DFT results

orthorhombic Sr3Si5 (space group No. 63) by r²SCAN -> Fermi-level DOS projected onto Sr 4d orbitals (per eV per Sr atom) 0.41, Fermi-level DOS projected onto Si 3p orbitals (per eV per Si atom) 0.32
SrMgGe2 (space group Pnma) by r²SCAN -> Fermi-level DOS projected onto Sr 4d orbitals (per eV per Sr atom) 0.31, Fermi-level DOS projected onto Ge 4s orbitals (per eV per Ge atom) 0.064, Fermi-level DOS projected onto Ge 4p orbitals (per eV per Ge atom) 0.22
tetragonal ordered Mg0.75Zn0.25Au (space group No. 123) by r²SCAN -> Fermi-level DOS projected onto Au 5d orbitals (per eV per Au atom) 0.047, Fermi-level DOS projected onto Zn 3d orbitals (per eV per Zn atom) 0.004
monoclinic MgRh3O6 (space group No. 10) by r²SCAN -> Fermi-level DOS projected onto Rh 4d orbitals (per eV per Rh atom) 0.78, Fermi-level DOS projected onto O 2p orbitals (per eV per O atom) 0.21
Ti2V2Ga (space group C2/m) by r²SCAN -> Fermi-level DOS projected onto Ti 3d orbitals (per eV per Ti atom) 0.73, Fermi-level DOS projected onto V 3d orbitals (per eV per V atom) 0.59, Fermi-level DOS projected onto Ga 4s orbitals (per eV per Ga atom) 0.022, Fermi-level DOS projected onto Ga 4p orbitals (per eV per Ga atom) 0.15
tetragonal Ti5Rh4Ga (space group No. 123) by r²SCAN -> Fermi-level DOS projected onto Ti 3d orbitals (per eV per Ti atom) 1.33, Fermi-level DOS projected onto Rh 4d orbitals (per eV per Rh atom) 0.67, Fermi-level DOS projected onto Ga 4s orbitals (per eV per Ga atom) 0.039, Fermi-level DOS projected onto Ga 4p orbitals (per eV per Ga atom) 0.12
orthorhombic La5CoGa2 (space group No. 55) by r²SCAN -> Fermi-level DOS projected onto La 5d orbitals (per eV per La atom) 0.76, Fermi-level DOS projected onto La 4f orbitals (per eV per La atom) 0.085, Fermi-level DOS projected onto Co 3d orbitals (per eV per Co atom) 0.29, Fermi-level DOS projected onto Ga 4s orbitals (per eV per Ga atom) 0.015, Fermi-level DOS projected onto Ga 4p orbitals (per eV per Ga atom) 0.67
orthorhombic SrMg6Cu6 (space group No. 71) by r²SCAN -> Fermi-level DOS projected onto Sr 4d orbitals (per eV per Sr atom) 1.18, Fermi-level DOS projected onto Cu 3d orbitals (per eV per Cu atom) 0.085
tetragonal LuTiSi (space group No. 129) by r²SCAN -> Fermi-level DOS projected onto Lu 5d orbitals (per eV per Lu atom) 0.56, Fermi-level DOS projected onto Lu 4f orbitals (per eV per Lu atom) 0.002, Fermi-level DOS projected onto Ti 3d orbitals (per eV per Ti atom) 0.58, Fermi-level DOS projected onto Si 3p orbitals (per eV per Si atom) 0.098
Hf2TiNi2Pd2As4 (space group Pm) by r²SCAN -> Fermi-level DOS projected onto Hf 5d orbitals (per eV per Hf atom) 0.18, Fermi-level DOS projected onto Ti 3d orbitals (per eV per Ti atom) 0.47, Fermi-level DOS projected onto Ni 3d orbitals (per eV per Ni atom) 0.13, Fermi-level DOS projected onto Pd 4d orbitals (per eV per Pd atom) 0.060, Fermi-level DOS projected onto As 4s orbitals (per eV per As atom) 0.004, Fermi-level DOS projected onto As 4p orbitals (per eV per As atom) 0.057
cubic LaYIrZn (space group No. 216) by r²SCAN -> Fermi-level DOS projected onto La 5d orbitals (per eV per La atom) 0.61, Fermi-level DOS projected onto La 4f orbitals (per eV per La atom) 0.078, Fermi-level DOS projected onto Y 4d orbitals (per eV per Y atom) 0.42, Fermi-level DOS projected onto Ir 5d orbitals (per eV per Ir atom) 0.31, Fermi-level DOS projected onto Zn 3d orbitals (per eV per Zn atom) 0.010
rhombohedral BaCa2LaAu4 (space group No. 166) by r²SCAN -> Fermi-level DOS projected onto Ba 5d orbitals (per eV per Ba atom) 0.79, Fermi-level DOS projected onto Ca 3d orbitals (per eV per Ca atom) 0.38, Fermi-level DOS projected onto La 5d orbitals (per eV per La atom) 1.06, Fermi-level DOS projected onto La 4f orbitals (per eV per La atom) 0.12, Fermi-level DOS projected onto Au 5d orbitals (per eV per Au atom) 0.049
monoclinic AgGaSn (space group No. 8) by r²SCAN -> Fermi-level DOS projected onto Ag 4d orbitals (per eV per Ag atom) 0.058, Fermi-level DOS projected onto Ga 4s orbitals (per eV per Ga atom) 0.10, Fermi-level DOS projected onto Ga 4p orbitals (per eV per Ga atom) 0.24, Fermi-level DOS projected onto Sn 5s orbitals (per eV per Sn atom) 0.077, Fermi-level DOS projected onto Sn 5p orbitals (per eV per Sn atom) 0.41
orthorhombic RbCH4 (space group No. 62) by r2SCAN+rVV10 -> Fermi-level DOS projected onto C 2p orbitals (per eV per C atom) 0.006, Fermi-level DOS projected onto H 1s orbitals (per eV per H atom) 0.004
La2C2Cl (space group C2/c) by r²SCAN -> Fermi-level DOS projected onto La 5d orbitals (per eV per La atom) 0.31, Fermi-level DOS projected onto La 4f orbitals (per eV per La atom) 0.072, Fermi-level DOS projected onto C 2p orbitals (per eV per C atom) 0.21, Fermi-level DOS projected onto Cl 3p orbitals (per eV per Cl atom) 0.011
Sc2SnS (space group R-3m) by r²SCAN -> Fermi-level DOS projected onto Sc 3d orbitals (per eV per Sc atom) 0.86, Fermi-level DOS projected onto Sn 5s orbitals (per eV per Sn atom) 0.028, Fermi-level DOS projected onto Sn 5p orbitals (per eV per Sn atom) 0.44, Fermi-level DOS projected onto S 3p orbitals (per eV per S atom) 0.054
monoclinic Dy3Ni19B10 (space group No. 12) by r²SCAN -> Fermi-level DOS projected onto Dy 5d orbitals (per eV per Dy atom) 0.32, Fermi-level DOS projected onto Ni 3d orbitals (per eV per Ni atom) 0.60, Fermi-level DOS projected onto B 2p orbitals (per eV per B atom) 0.28
tetragonal Sc4ZrNi2Bi (space group No. 140) by r²SCAN -> Fermi-level DOS projected onto Sc 3d orbitals (per eV per Sc atom) 0.83, Fermi-level DOS projected onto Zr 4d orbitals (per eV per Zr atom) 1.05, Fermi-level DOS projected onto Ni 3d orbitals (per eV per Ni atom) 0.29, Fermi-level DOS projected onto Bi 6s orbitals (per eV per Bi atom) 0.005, Fermi-level DOS projected onto Bi 6p orbitals (per eV per Bi atom) 0.074
orthorhombic MgInGa14 (space group No. 38) by r²SCAN -> Fermi-level DOS projected onto In 5s orbitals (per eV per In atom) 0.11, Fermi-level DOS projected onto In 5p orbitals (per eV per In atom) 0.27, Fermi-level DOS projected onto Ga 4s orbitals (per eV per Ga atom) 0.11, Fermi-level DOS projected onto Ga 4p orbitals (per eV per Ga atom) 0.29
ZnInSb (space group Pnma) by r2SCAN+rVV10 -> Fermi-level DOS projected onto Zn 3d orbitals (per eV per Zn atom) 0.003, Fermi-level DOS projected onto In 5s orbitals (per eV per In atom) 0.025, Fermi-level DOS projected onto In 5p orbitals (per eV per In atom) 0.072, Fermi-level DOS projected onto Sb 5s orbitals (per eV per Sb atom) 0.012, Fermi-level DOS projected onto Sb 5p orbitals (per eV per Sb atom) 0.099
hexagonal LaPt2In3 (space group No. 191) by r²SCAN -> Fermi-level DOS projected onto La 5d orbitals (per eV per La atom) 0.68, Fermi-level DOS projected onto La 4f orbitals (per eV per La atom) 0.085, Fermi-level DOS projected onto Pt 5d orbitals (per eV per Pt atom) 0.25, Fermi-level DOS projected onto In 5s orbitals (per eV per In atom) 0.035, Fermi-level DOS projected onto In 5p orbitals (per eV per In atom) 0.33
monoclinic Fe2AsSe3 (space group No. 6) by r²SCAN -> Fermi-level DOS projected onto Fe 3d orbitals (per eV per Fe atom) 0.093, Fermi-level DOS projected onto As 4s orbitals (per eV per As atom) 0.001, Fermi-level DOS projected onto As 4p orbitals (per eV per As atom) 0.042, Fermi-level DOS projected onto Se 4p orbitals (per eV per Se atom) 0.045
orthorhombic ordered Mg0.5Zn0.5 (space group No. 63) by r²SCAN -> Fermi-level DOS projected onto Zn 3d orbitals (per eV per Zn atom) 0.004
monoclinic NiCu2Ga8 (space group No. 12) by r²SCAN -> Fermi-level DOS projected onto Ni 3d orbitals (per eV per Ni atom) 0.42, Fermi-level DOS projected onto Cu 3d orbitals (per eV per Cu atom) 0.11, Fermi-level DOS projected onto Ga 4s orbitals (per eV per Ga atom) 0.11, Fermi-level DOS projected onto Ga 4p orbitals (per eV per Ga atom) 0.25
ZrRhPdPt (space group Pmmm) by r²SCAN -> Fermi-level DOS projected onto Zr 4d orbitals (per eV per Zr atom) 0.23, Fermi-level DOS projected onto Rh 4d orbitals (per eV per Rh atom) 1.25, Fermi-level DOS projected onto Pd 4d orbitals (per eV per Pd atom) 0.77, Fermi-level DOS projected onto Pt 5d orbitals (per eV per Pt atom) 0.77
orthorhombic Ti2VGa3 (space group No. 71) by r²SCAN -> Fermi-level DOS projected onto Ti 3d orbitals (per eV per Ti atom) 0.81, Fermi-level DOS projected onto V 3d orbitals (per eV per V atom) 0.87, Fermi-level DOS projected onto Ga 4s orbitals (per eV per Ga atom) 0.005, Fermi-level DOS projected onto Ga 4p orbitals (per eV per Ga atom) 0.13
hexagonal SrRh6P4 (space group No. 187) by r²SCAN -> Fermi-level DOS projected onto Sr 4d orbitals (per eV per Sr atom) 0.21, Fermi-level DOS projected onto Rh 4d orbitals (per eV per Rh atom) 0.61, Fermi-level DOS projected onto P 3p orbitals (per eV per P atom) 0.28
tetragonal MnFe2Ni9 (space group No. 123) by r²SCAN -> Fermi-level DOS projected onto Mn 3d orbitals (per eV per Mn atom) 0.13, Fermi-level DOS projected onto Fe 3d orbitals (per eV per Fe atom) 0.16, Fermi-level DOS projected onto Ni 3d orbitals (per eV per Ni atom) 0.46
Sc2Ti2CBi2 (space group I4/mmm) by r²SCAN -> Fermi-level DOS projected onto Sc 3d orbitals (per eV per Sc atom) 0.79, Fermi-level DOS projected onto Ti 3d orbitals (per eV per Ti atom) 0.87, Fermi-level DOS projected onto C 2p orbitals (per eV per C atom) 0.14, Fermi-level DOS projected onto Bi 6s orbitals (per eV per Bi atom) 0.007, Fermi-level DOS projected onto Bi 6p orbitals (per eV per Bi atom) 0.11
tetragonal Ti2Co3In (space group No. 123) by r²SCAN -> Fermi-level DOS projected onto Ti 3d orbitals (per eV per Ti atom) 0.43, Fermi-level DOS projected onto Co 3d orbitals (per eV per Co atom) 0.23, Fermi-level DOS projected onto In 5s orbitals (per eV per In atom) 0.028, Fermi-level DOS projected onto In 5p orbitals (per eV per In atom) 0.13
rhombohedral Zn4Ga2Al (space group No. 166) by r²SCAN -> Fermi-level DOS projected onto Zn 3d orbitals (per eV per Zn atom) 0.008, Fermi-level DOS projected onto Ga 4s orbitals (per eV per Ga atom) 0.093, Fermi-level DOS projected onto Ga 4p orbitals (per eV per Ga atom) 0.25, Fermi-level DOS projected onto Al 3p orbitals (per eV per Al atom) 0.26
orthorhombic Pd6Si (space group No. 63) by r²SCAN -> Fermi-level DOS projected onto Pd 4d orbitals (per eV per Pd atom) 0.39, Fermi-level DOS projected onto Si 3p orbitals (per eV per Si atom) 0.19